First-principles data

[DFT-r2SCAN] YVMnGe2 (No. 119): unit-cell volume (Z = 2) = 179.8 Å³, volume per atom = 17.98 Å³
[r²SCAN+rVV10] BiMnRhSe4 (No. 13): cell volume (14 atoms) = 315.0 Å³
[DFT (LDA)] Pb2SiO4 (No. 139): volume of the conventional unit cell (Z = 2) = 172.5 Å³
[DFT-PBEsol] RbO2Cl (No. 63): unit-cell volume (16 atoms) = 317.4 Å³
[DFT-PBEsol] PtPdAuCd (No. 10): volume of the unit cell (4 atoms) = 64.72 Å³
[DFT-PBE] PtGe2 (No. 205): volume of the unit cell (Z = 4) = 229.7 Å³, volume per atom = 19.14 Å³
[DFT-PBEsol] K3RbCdP2 (R3m): unit-cell volume (hexagonal axes) = 760.5 Å³, number of atoms in the cell = 21, volume per atom = 36.22 Å³
[PET-OMat-S (machine-learned potential)] U2Co2Ga (No. 127): unit cell volume = 169.9 Å³, number of atoms in the cell = 10, volume per atom = 16.99 Å³
[PET-OMat-S (machine-learned potential)] Pb2HgS3 (No. 12): conventional cell volume = 316.6 Å³, number of atoms in the cell = 12
[DFT-HSE06] CdHg2SeO6 (No. 2): unit cell volume = 318.8 Å³, number of atoms in the cell = 20, volume per atom = 15.94 Å³
[r²SCAN+rVV10] TlSbS4 (No. 54): unit-cell volume (Z = 4) = 590.4 Å³
[rVV10] Sc2Se2Te (Cm): cell volume V = 263.3 Å³, number of atoms in the cell = 10, volume per atom = 26.33 Å³
[DFT-HSE06] Ni6TiSiGe3 (No. 187): volume of the unit cell = 136.0 Å³, number of atoms in the cell = 11
[LAK] Cd2STe (No. 115): cell volume V = 127.0 Å³, number of formula units Z = 1, volume per atom = 31.74 Å³
[GFN1-xTB (tight binding)] Ge2Si (No. 141): unit cell volume = 282.9 Å³, number of atoms in the cell = 12
[PBE+D3] NiSO4 (No. 63) (remark: D3 may have made this false): cell volume V = 258.5 Å³, number of formula units Z = 4, volume per atom = 10.77 Å³